{"formula": "β-Sn2P2O7", "sg": "P-1", "xc": "r2SCAN meta-GGA", "unit-cell volume [Å³]": 691.2, "number of atoms in the cell": 44}
{"formula": "Rb2MoWCl12", "sg": "R-3m", "xc": "GGA-PBEsol", "unit cell volume (hexagonal axes) [Å³]": 1315, "number of atoms in the cell": 48}
{"formula": "Heusler NbCo2Al", "sg": "Fm-3m", "xc": "LAK", "cell volume V [Å³]": 218.6, "number of atoms in the cell": 16}
{"formula": "YSc2In2N5", "sg": "I4mm", "xc": "SevenNet-l3i5 (machine-learned potential)", "conventional cell volume (20 atoms) [Å³]": 257.4, "volume per atom [Å³]": 12.87}
{"formula": "MgAgN", "sg": "Pnma", "xc": "PET-MAD-S 1.6 (machine-learned potential)", "volume of the unit cell [Å³]": 158.8, "number of formula units Z": 4}
{"formula": "CaPtH4", "sg": "Immm", "xc": "OFR2", "cell volume V (Z = 2) [Å³]": 125.4}
{"formula": "Zn3P2S8", "sg": "P-4n2", "xc": "GGA-PBE", "unit cell volume [Å³]": 576.4, "number of formula units Z": 2}
{"formula": "La2CuFeO6", "sg": "R-3", "xc": "r2SCAN+U", "cell volume V (hexagonal axes) [Å³]": 353.7, "number of formula units Z": 3}
{"formula": "Hf3ZrSe5Te3", "sg": "P3m1", "xc": "r2SCAN+rVV10", "volume of the conventional unit cell [Å³]": 327.1, "number of formula units Z": 1}
{"formula": "MgCdTe2", "sg": "C2/m", "xc": "PET-MAD-S 1.6 (machine-learned potential)", "cell volume V [Å³]": 438.6, "number of formula units Z": 4, "volume per atom [Å³]": 27.41}
{"formula": "NbZrS2Te2", "sg": "P2/m", "xc": "r2SCAN+D3(BJ)", "conventional cell volume [Å³]": 147.9, "number of atoms in the cell": 6}
{"formula": "CsLuCd2Te4", "sg": "P3m1", "xc": "r2SCAN meta-GGA", "unit cell volume [Å³]": 296.6, "number of atoms in the cell": 8}
{"formula": "Rh6Sn5B2", "sg": "P-62m", "xc": "r2SCAN meta-GGA", "unit cell volume (Z = 1) [Å³]": 211.2, "volume per atom [Å³]": 16.25}
{"formula": "AgAlTe2", "sg": "P3m1", "xc": "HSE03", "unit cell volume (4 atoms) [Å³]": 107.7, "volume per atom [Å³]": 26.93}
{"formula": "MnGa2Se3S", "sg": "P1", "xc": "r2SCAN meta-GGA", "unit cell volume (Z = 1) [Å³]": 170.5}
{"formula": "BeZnTe2", "sg": "I-42d", "xc": "HSE06 hybrid DFT", "unit cell volume (Z = 4) [Å³]": 406.7}
{"formula": "Zn2V3O8", "sg": "P6_3mc", "xc": "r2SCAN+U", "unit-cell volume [Å³]": 274.0, "number of formula units Z": 2}
{"formula": "SrY3Al8", "sg": "P3m1", "xc": "r2SCAN meta-GGA", "cell volume V [Å³]": 251.6, "number of formula units Z": 1, "volume per atom [Å³]": 20.97}
{"formula": "Ta2NbTiN4", "sg": "Pmm2", "xc": "r2SCAN+SOC", "unit-cell volume (Z = 1) [Å³]": 84.28}
{"formula": "MgSi", "sg": "Cmcm", "xc": "r2SCAN meta-GGA", "cell volume V (8 atoms) [Å³]": 148.0, "volume per atom [Å³]": 18.50}
{"formula": "Lu2Se3", "sg": "P2_1/m", "xc": "HSE12", "cell volume V [Å³]": 251.2, "number of atoms in the cell": 10}
{"formula": "ZnSiO3", "sg": "C2/m", "xc": "MACE-MPA-0 (machine-learned potential)", "volume of the unit cell (Z = 4) [Å³]": 197.8, "volume per atom [Å³]": 9.890}
{"formula": "LiNi2SbO4", "sg": "P4/nmm", "xc": "PBE+U", "unit cell volume (Z = 2) [Å³]": 208.2, "volume per atom [Å³]": 13.01}
{"formula": "ordered W0.75Mo0.25Se2", "sg": "Pmm2", "xc": "PBE+D3(BJ)", "volume of the conventional unit cell [Å³]": 237.9, "number of atoms in the cell": 12}